formula, method, calculated Eg [eV]
pyrochlore Pu2Zr2O7, HSE, 2.47